Simulation summary

tetragonal Ga4Cu2Mo [I4/mmm]; isotropic Eliashberg theory in PBEsol; superconducting temperature by isotropic Eliashberg theory: 0.2 K
trigonal MgEu2PBr3 [P-3m1]; DFT-PBEsol; energy to lift an f electron into the empty bands, in the Hubbard-I limit: 2.2 eV
CuIn [P4/mmm], started as Cmmm; DFT-PBE (remark: doubtful); mean Fermi velocity: 10.70 10⁵ m/s
tetragonal ScTlTe2 [I4/mcm]; r2SCAN+rVV10; density: 6.27 g/cm³; cohesive energy: 3.80 eV/atom
K2LuScS4 [P2/c]; DFT-HSE06; formation energy: -1.99 eV/atom
triclinic NbS2ICl [P-1]; derived from perturbation theory for the dielectric response (r2SCAN); birefringence within the layers: 0.222
tetragonal barium peroxide [I4/mmm]; G0W0 with spin-orbit coupling; calculated band gap: 4.70 eV
hexagonal AgBa2NaP2 [P-6m2]; r2SCAN+rVV10; volume: 26.8 Å³/atom
NaBaPO4 [P3m1]; DFT-HSE06; calculated band gap: 6.47 eV
tetragonal ordered Rb0.5Na0.5H [P4/nmm]; r2SCAN+rVV10; density: 2.28 g/cm³; energy above competing phases: 17 meV/atom; cohesive energy: 1.93 eV/atom
rhombohedral GdNa3Br6 [R-3]; r2SCAN+rVV10; volume: 30.7 Å³/atom
Li3BiSe2Br2 [P3m1]; r2SCAN, of the electrons alone; birefringence: 0.648; refractive index: 2.362
Cs2SiSe3 [C2/m], As on Se's site; r2SCAN+rVV10, against HSE06's band edges; defect's donor level, below the conduction-band bottom: 2.30 eV; dopant's acceptor level above the valence-band top: 1.44 eV; defect's deepest level, from the nearer band edge: 1.44 eV
tetragonal Ga2Ru2LaH [P4/mmm]; PBEsol with the coupling to phonons; Sommerfeld coefficient γ: 20.15 mJ/(mol K²)
tetragonal Co4Mn2Sc3Sb5 [P-4]; DFT-r2SCAN; volume: 19.2 Å³/atom
cubic ordered Mo0.125W0.875 [Im-3m]; DFT-PBEsol (remark: doubtful: the k-mesh, or the interpolation on it, may be too coarse); phonon-limited resistivity at 300 K: 6.0 μΩ cm
rhombohedral Zn3PdMgPr [R3m]; a learned potential, quasi-harmonic to first order, on a structure that the potential relaxed and DFT didn't; mean linear thermal expansion at 300 K by a learned potential: 18.0 10⁻⁶/K; mean Grüneisen parameter at 300 K by a learned potential: 1.97; thermal pressure coefficient at 300 K by a learned potential: 4.33 MPa/K; thermal expansion along a at 300 K by a learned potential: 17.8 10⁻⁶/K; thermal expansion along b at 300 K by a learned potential: 17.8 10⁻⁶/K; thermal expansion along c at 300 K by a learned potential: 18.3 10⁻⁶/K
tetragonal Ti2BiKO6 [P4mm]; DD-r2SCANH with spin-orbit coupling; calculated band gap: 3.60 eV; vs experiment: K0.5Bi0.5TiO3 (alloy, P4mm): optical gap = 3.01 eV (ceramic, direct, (αhν)^2 plot, UV-visible Tauc plot)
Sc2CdSe4, 2D sheet, bilayer, parallel stacking, Se over Se; PBE+D3(BJ); binding energy of the two layers: 0.193 J/m²
Ta3W2Co3B [P63/mcm]; DFT-PBE; formation energy: -0.23 eV/atom
LiNiVO4 [P4122]; r2SCAN+U; formation energy: -2.13 eV/atom
trigonal molybdenum ditelluride [P31m]; mBJ; calculated excess of the least direct gap over the band gap in mBJ: 0.21 eV
Ti3SnB [Pm-3m], (310) surface; r2SCAN+rVV10; surface energy: 2.40 J/m2
monoclinic AlB5Sb6 [Pm]; rev-vdW-DF2; mean distance from the Sb site to its first shell of neighbours: 2.316 Å
cubic caesium hexafluorosilicate [Fm-3m]; DFT-r2SCAN; shear modulus: 7 GPa; Young's modulus: 19 GPa
orthorhombic BeSiO3 [Ibca]; DFT-r2SCAN; calculated least direct gap: 6.46 eV
Li3TaO4 [I-42m]; DFT-r2SCAN; net magnetic moment: 0.00 μB/atom
PtGe2 [Pnnm], (010) surface; r2SCAN+rVV10; surface energy: 1.45 J/m2
trigonal ordered Ge0.25Si0.75 [P3m1], -0.8% (0001) biaxial strain; DFT-PBEsol; strain normal to the (0001) plane: 0.287 %
trigonal Ta2Ru3Ti [P-3m1]; DFT-r2SCAN; resistivity times mean free path, ρλ (along c): 7.740 10⁻¹⁶ Ω m²
NbMo2 [I4/mmm]; PET-OMAD-S (machine-learned potential); elastic constant C44: 64.39 GPa; Poisson's ratio (Hill average): 0.342; longitudinal speed of sound in a polycrystal: 5.779 km/s; transverse speed of sound in a polycrystal: 2.834 km/s; elastic Debye temperature: 376.2 K
tetragonal ordered Ga0.5Al0.5P [P-4m2], +2% (001) biaxial strain; SevenNet-0 (machine-learned potential); volume: 21.2 Å³/atom